Computed values

We ran r²SCAN on Ag₂BO₂F (Cmcm, #63) and found that its electron effective mass mn* (density of states) is 0.81 m_e, its conduction-band effective DOS at room temperature is 1.8e+19 cm^-3, its energy difference between the first and second conduction bands is 2.26 eV, its effective mass of holes is 3.6 m_e, its DOS effective mass m*_DOS (holes) is 5.7 m_e and its valence band effective density of states Nv at room temperature is 3.4e+20 cm^-3.
When Y3AmV4O16 (C222) is calculated with r²SCAN, the electron effective mass mn* (density of states) is 13 m_e, the conduction-band effective DOS at room temperature is 1.2e+21 cm^-3, the energy difference from the first conduction band to the next with the same spin is 0.50 eV, the E_CBM(opposite spin) − E_CBM is 0.59 eV, the effective mass of holes is 47 m_e and the DOS effective mass m*_DOS (holes) is 14 m_e.
When Na₆VBr₈ (Fm3̄m, #225) is calculated with r2SCAN+U+rVV10, the electron effective mass mn* (density of states) is 2.0 m_e, the conduction-band effective DOS at room temperature is 7.2e+19 cm^-3, the energy difference from the first conduction band to the next with the same spin is 0.22 eV, the E_CBM(opposite spin) − E_CBM is 0.47 eV, the effective mass of holes is 19 m_e and the DOS effective mass m*_DOS (holes) is 16 m_e.
When Np(OH)₂Cl (P2₁/m, #11) is calculated with r²SCAN, the electron effective mass mn* (density of states) is 23 m_e, the conduction-band effective DOS at room temperature is 2.8e+21 cm^-3, the energy difference from the first conduction band to the next with the same spin is 0.01 eV, the DOS effective mass m*_DOS (holes) is 23 m_e, the valence band effective density of states Nv at room temperature is 2.9e+21 cm^-3 and the energy separation to the next valence band of the same spin is 0.02 eV.
We ran r²SCAN on monoclinic silver dimolybdate (P2₁/c, #14) and found that its electron effective mass mn* (density of states) is 13 m_e, its conduction-band effective DOS at room temperature is 1.1e+21 cm^-3, its energy difference between the first and second conduction bands is 0.00 eV, its effective mass of holes is 2.9 m_e, its DOS effective mass m*_DOS (holes) is 5.6 m_e and its valence band effective density of states Nv at room temperature is 3.3e+20 cm^-3.
We ran r²SCAN on aluminum vanadate (P6₃mc, #186) and found that its electron effective mass mn* (density of states) is 7.1 m_e, its conduction-band effective DOS at room temperature is 4.8e+20 cm^-3, its energy difference between the first and second conduction bands is 0.07 eV, its effective mass of holes is 2.4 m_e, its DOS effective mass m*_DOS (holes) is 11 m_e and its valence band effective density of states Nv at room temperature is 9.5e+20 cm^-3.
When La₃AlO₆ (Cmc2₁, #36) is calculated with r²SCAN, the electron effective mass mn* (density of states) is 2.2 m_e, the conduction-band effective DOS at room temperature is 8.4e+19 cm^-3, the energy difference between the first and second conduction bands is 0.18 eV, the effective mass of holes is 3.2 m_e, the DOS effective mass m*_DOS (holes) is 5.6 m_e and the valence band effective density of states Nv at room temperature is 3.4e+20 cm^-3.
We ran r²SCAN on double perovskite Sr₂HoNbO₆ and found that its electron effective mass mn* (density of states) is 1.0 m_e, its conduction-band effective DOS at room temperature is 2.5e+19 cm^-3, its energy difference between the first and second conduction bands is 0.05 eV, its effective mass of holes is 6.0 m_e, its DOS effective mass m*_DOS (holes) is 14 m_e and its valence band effective density of states Nv at room temperature is 1.3e+21 cm^-3.
When LaSiBO₅ stillwellite (P3₁, #144) is calculated with r²SCAN, the electron effective mass mn* (density of states) is 41 m_e, the conduction-band effective DOS at room temperature is 6.5e+21 cm^-3, the energy difference between the first and second conduction bands is 0.00 eV, the effective mass of holes is 2.2 m_e, the DOS effective mass m*_DOS (holes) is 9.7 m_e and the valence band effective density of states Nv at room temperature is 7.6e+20 cm^-3.
When Rb₂Pu(BO₃)₂ (R3̄m, #166) is calculated with r²SCAN, the electron effective mass mn* (density of states) is 3.8 m_e, the conduction-band effective DOS at room temperature is 1.8e+20 cm^-3, the energy difference from the first conduction band to the next with the same spin is 0.26 eV, the E_CBM(opposite spin) − E_CBM is 0.99 eV, the effective mass of holes is 2.2 m_e and the DOS effective mass m*_DOS (holes) is 3.1 m_e.
We ran r2SCAN+rVV10 on RbErTe₄ (P4/nbm, #125) and found that its electron effective mass mn* (density of states) is 2.7 m_e, its conduction-band effective DOS at room temperature is 1.1e+20 cm^-3, its energy difference between the first and second conduction bands is 0.00 eV, its effective mass of holes is 0.38 m_e, its DOS effective mass m*_DOS (holes) is 0.88 m_e and its valence band effective density of states Nv at room temperature is 2.1e+19 cm^-3.
When BaSrHfZrO6 (F-43m) is calculated with r²SCAN, the electron effective mass mn* (density of states) is 1.5 m_e, the conduction-band effective DOS at room temperature is 4.4e+19 cm^-3, the energy difference between the first and second conduction bands is 0.00 eV, the effective mass of holes is 2.0 m_e, the DOS effective mass m*_DOS (holes) is 6.3 m_e and the valence band effective density of states Nv at room temperature is 4e+20 cm^-3.